Li₅Zr₃S₈ in R3̄m, No. 166 | DFT-r2SCAN | average Li Bader charge 0.90 e | average Zr Bader charge 2.13 e | average S Bader charge -1.36 e